Computed values

Within r2SCAN+U, Na3MgMn2O6 (space group P1) is found to have a C24 of 5.0 GPa, a C25 of 1.2 GPa, a C26 of 2.7 GPa, a C34 of 5.7 GPa, a C35 of -4.3 GPa and a C36 of 2.1 GPa.
Within DFT (r2SCAN), Ba3Au3Zn2 (space group Cmcm) is found to have a C11 of 55.2 GPa, a C12 of 25.5 GPa, a C13 of 20.9 GPa, a C22 of 45.7 GPa, a C23 of 24.5 GPa and a C33 of 39.8 GPa.
Within DFT (r2SCAN), Cs2(H3PO4)(SeO4) (space group P2_1/c) is found to have a C44 of 6.6 GPa, a C55 of 15.0 GPa, a C66 of 4.7 GPa, a C15 of 0.3 GPa, a C25 of 3.9 GPa and a C35 of -4.9 GPa.
Sc2AsTe (space group P6_3/mmc) was studied in DFT (r2SCAN), where its C11 equals 140 GPa, its C12 equals 44.7 GPa, its C13 equals 53.0 GPa, its C33 equals 141 GPa and its C44 equals 67.6 GPa.
Within DFT (r2SCAN), TaRuP (space group Pnma) is found to have a C11 of 422 GPa, a C12 of 233 GPa, a C13 of 181 GPa, a C22 of 403 GPa, a C23 of 204 GPa and a C33 of 505 GPa.
Pd8AlSi2 (space group C2/m) was studied in DFT (r2SCAN), where its C11 equals 201 GPa, its C12 equals 143 GPa, its C13 equals 137 GPa, its C22 equals 243 GPa, its C23 equals 175 GPa and its C33 equals 212 GPa.
CaCO3-IIIb (space group P-1) was studied in DFT (r2SCAN), where its C11 equals 164 GPa, its C12 equals 47.2 GPa, its C13 equals 52.8 GPa, its C22 equals 158 GPa, its C23 equals 28.3 GPa and its C33 equals 127 GPa.
Within DFT (r2SCAN), polar orthorhombic ZrO2 is found to have a C11 of 354 GPa, a C12 of 136 GPa, a C13 of 103 GPa, a C22 of 387 GPa, a C23 of 126 GPa and a C33 of 380 GPa.
Within DFT (r2SCAN), YZrF7 (space group P2_1) is found to have a C46 of 3.6 GPa.
TiTeS (space group R-3m) was studied in r2SCAN+rVV10, where its C11 equals 100 GPa, its C12 equals 26.3 GPa, its C13 equals 10.1 GPa, its C33 equals 37.2 GPa, its C44 equals 9.1 GPa and its C14 equals 1.3 GPa.
ThGe2 (space group Cmmm) was studied in DFT (r2SCAN), where its C11 equals 172 GPa, its C12 equals 70.7 GPa, its C13 equals 54.9 GPa, its C22 equals 141 GPa, its C23 equals 74.7 GPa and its C33 equals 140 GPa.
Sr2Pt2Sb (space group C2/c) was studied in r2SCAN+rVV10, where its C11 equals 121 GPa, its C12 equals 54.4 GPa, its C13 equals 56.4 GPa, its C22 equals 114 GPa, its C23 equals 57.1 GPa and its C33 equals 119 GPa.
V2P3O10 (space group P2_1/m) was studied in r2SCAN+U, where its C11 equals 189 GPa, its C12 equals 78.6 GPa, its C13 equals 97.2 GPa, its C22 equals 193 GPa, its C23 equals 62.4 GPa and its C33 equals 276 GPa.
Within DFT (r2SCAN), Mn3N (space group Amm2) is found to have a C11 of 257 GPa, a C12 of 23.2 GPa, a C13 of 15.9 GPa, a C22 of 232 GPa, a C23 of 60.0 GPa and a C33 of 228 GPa.
Within r2SCAN+rVV10, ZrGeTe3 (space group Pnma) is found to have a C44 of 11.7 GPa, a C55 of 10.9 GPa and a C66 of 26.2 GPa.
Within DFT (r2SCAN), Ba5Sn4 (space group C2/m) is found to have a C11 of 38.2 GPa, a C12 of 21.7 GPa, a C13 of 15.6 GPa, a C22 of 56.6 GPa, a C23 of 17.4 GPa and a C33 of 47.3 GPa.
Within DFT (r2SCAN), La2Cu2Ga (space group Immm) is found to have a C11 of 107 GPa, a C12 of 53.8 GPa, a C13 of 60.6 GPa, a C22 of 73.7 GPa, a C23 of 51.1 GPa and a C33 of 78.4 GPa.
C18H30CoN8O10 (space group P-1) was studied in r2SCAN+rVV10, where its C11 equals 37.4 GPa, its C12 equals 13.0 GPa, its C13 equals 18.1 GPa, its C22 equals 36.1 GPa, its C23 equals 14.0 GPa and its C33 equals 24.0 GPa.
Ba2BeAs2 (space group Ibam) was studied in r2SCAN+rVV10, where its C44 equals 13.6 GPa, its C55 equals 21.0 GPa and its C66 equals 17.8 GPa.
Y2GeRuO8 (space group C2) was studied in DFT (r2SCAN) (remark: elastically unstable), where its C46 equals 24.7 GPa.
Mg2NiAg (space group P4/mmm) was studied in DFT (r2SCAN), where its C11 equals 124 GPa, its C12 equals 49.8 GPa, its C13 equals 71.9 GPa, its C33 equals 90.8 GPa, its C44 equals 64.6 GPa and its C66 equals 49.1 GPa.
Within DFT (r2SCAN), HfTiP2 (space group P-3m1) is found to have a C11 of 233 GPa, a C12 of 91.0 GPa, a C13 of 100 GPa, a C33 of 270 GPa, a C44 of 136 GPa and a C14 of -7.0 GPa.
Within DFT (r2SCAN), YCuW2O8 (space group P-1) is found to have a C24 of 5.4 GPa, a C25 of 11.6 GPa, a C26 of -39.5 GPa, a C34 of 5.4 GPa, a C35 of -13.7 GPa and a C36 of -21.1 GPa.
C7H20ClO2PSi2 (space group P-1) was studied in r2SCAN+rVV10, where its C24 equals 0.3 GPa, its C25 equals 0.0 GPa, its C26 equals -0.8 GPa, its C34 equals 0.4 GPa, its C35 equals 1.2 GPa and its C36 equals -1.3 GPa.